Simulation summary

Formula & Space group & Case & Theory & Remark & Result \\
\hline
BI3 & P6_3/m, #176 & - & r2SCAN+rVV10 & - & number of 2p electrons per boron atom in filled states 2.3; number of 5p electrons per iodine atom in filled states 5.0; centre of gravity of the occupied I 5p states with respect to the top of the valence band -1.64 eV \\
Ti3RhN & Cmcm, #63 & neutral vacancy on the Rh sublattice, in the rhodium-rich limit & r2SCAN & - & ΔEf without atomic relaxation 3.57 eV; change in net magnetisation 0.0 Bohr magnetons \\
InCrS3 & - & sheet & r2SCAN & - & calculated widest gap in the density of states around EF 1.584 eV; calculated energy of the lowest unoccupied state relative to the highest occupied state 1.584 eV \\
DyNi2Ga3 & P6/mmm, #191 & dilute Sn solute & r2SCAN & it replaces Ga; with a chemical potential of -0.51 eV for the replaced atom & solution energy relative to the elemental solute 0.07 eV \\
Ga2AlB2P5 & R3m, #160 & under uniaxial strain of -1% in the [0001] direction & SCAN & - & calculated minimum direct band gap 1.070 eV \\
Ge2VO6 & P2_1/c, #14 & - & r2SCAN+U & - & site-projected magnetic moment of V 0.77 Bohr magnetons \\
CuNb2O6 & Pbcn, #60 & neutral vacancy on the O sublattice, under oxygen-rich conditions, 8d position at fractional coordinates 0.08, 0.09, 0.84 & r2SCAN & - & ΔEf without atomic relaxation 4.78 eV \\
Cs3HSe2O8 & C2/c, #15 & - & HSE06 & - & calculated minimum direct energy gap 6.09 eV; calculated energy gap including spin-orbit interaction 6.09 eV \\
CsFeScSe3 & Cmcm, #63 & - & r2SCAN+rVV10 & - & Fe 3d projected DOS at the Fermi level (states/eV per Fe atom) 0.28; Sc 3d projected DOS at the Fermi level (states/eV per Sc atom) 0.088; Se 4p projected DOS at the Fermi level (states/eV per Se atom) 0.018 \\
Ra2Fe2OSe2F2 & I4/mmm, #139 & - & r2SCAN shifted to the HSE06 gap & - & refractive index extrapolated to infinite wavelength 2.11; ε∞ 4.46; n(589 nm) 2.18; long-wavelength refractive-index anisotropy 0.121; 589 nm birefringence 0.155; Abbe number 20 \\
K2InAs2 & C2/m & - & r2SCAN+rVV10 & - & opaque-surface solar absorptance α_sol 71 %; T_vis of a 10 nm film 48 %; hyperbolic spectral bandwidth Δ(ħω) 0.12 eV; interband ε2 averaged over 800–2500 nm 1.6 \\
film of 3C-Ag(110) on tetragonal TaTe4(100) & - & - & r2SCAN+rVV10 & - & work of separation per unit area 1.02 J/m²; shortest interatomic distance across the interface 2.64 Å; ΔΦ (Ag relative to TaTe4) -0.631 eV \\
monolayer SnSe2 on RhTe2 & - & - & r2SCAN+rVV10 & - & energy per unit area to separate the interface into unrelaxed slabs 0.340 J/m²; interfacial spacing 3.063 Å; contact work function 5.177 eV; vacuum level (VL) shift due to the added sheet 0.004 eV \\
Ca2ZnRhO6 & P21/c & - & r2SCAN & - & me* (27° from [101]) 1.6 mₑ; conduction-band effective mass along b 2.7 mₑ; me* (9° from [10−1]) 3.5 mₑ \\
NiSc2GeO6 & R3 & - & r2SCAN+U & - & distance between the nearest germanium and oxygen atoms 1.87 Å; distance between the nearest nickel and oxygen atoms 2.03 Å; distance between the nearest scandium and oxygen atoms 2.04 Å \\
Mg2GaTaN4 & Pmn2_1, #31 & temperature: 600 K & r2SCAN & - & κ_lat 21 W/(m·K); isotopically pure lattice thermal conductivity 21 W/(m·K); lattice thermal conductivity including grain-boundary scattering (100 nm grains) 10 W/(m·K); lattice heat diffusivity 7.0 mm²/s; constant-volume heat capacity 2.97 MJ/(m³ K); mode-heat-capacity-weighted average anharmonic linewidth as a percentage of frequency 1.3 \\